Simulation summary

crystal & symmetry & functional & result \\
\hline
Ta4Mg5O15 & P1, #1 & PBEsol & unit cell volume (24 atoms) 262.8 Å³ \\
AlYCaO4 & I4mm, #107 & MACE-MPA-0 (machine-learned potential) & unit cell volume 160.9 Å³; number of formula units Z 2; volume per atom 11.49 Å³ \\
Ni3Ru3Co & Imm2, #44 & PBEsol & unit cell volume 164.6 Å³; number of formula units Z 2 \\
AuRh3La2 & R-3m, #166 & r2SCAN & unit cell volume (hexagonal axes, 18 atoms) 349.9 Å³ \\
Cu2NiO4 & Imma & r2SCAN & unit cell volume (28 atoms) 272.2 Å³; volume per atom 9.720 Å³ \\
CSi7 & P-4m2, #115 & r2SCAN & unit cell volume 138.8 Å³; number of atoms in the cell 8; volume per atom 17.36 Å³ \\
LiAg3In2Cl6 & C2 & r2SCAN & unit cell volume 598.0 Å³; number of formula units Z 2 \\
CrB-type CaSi & Cmcm & PBEsol & unit cell volume 184.1 Å³; number of formula units Z 4; volume per atom 23.02 Å³ \\
Al3AgNi & P3m1, #156 & PET-OMAD-S (machine-learned potential) & unit cell volume 230.8 Å³; number of atoms in the cell 15; volume per atom 15.39 Å³ \\
CuPt2 & C2/m, #12 & r²SCAN+rVV10 & unit cell volume (Z = 4) 168.2 Å³; volume per atom 14.02 Å³ \\
NbCo2Ga & P4/mmm & PET-OMat-S (machine-learned potential) & unit cell volume (4 atoms) 52.38 Å³ \\
Cr2MnO6 & Pnnm, #58 & r2SCAN & unit cell volume (18 atoms) 167.8 Å³ \\
GdCo4B & P6/mmm & r2SCAN & unit cell volume 149.3 Å³; number of atoms in the cell 12 \\
Sn4NiCo & P4/mmm, #123 & r²SCAN+rVV10 & unit cell volume 115.9 Å³; number of formula units Z 1 \\
stannite-type ZnCu2GeTe4 & - & HSE06 & unit cell volume (Z = 2) 440.1 Å³; volume per atom 27.51 Å³ \\
CeFe2Zn3 & P6/mmm & LDA & unit cell volume 86.68 Å³; number of formula units Z 1; volume per atom 14.45 Å³ \\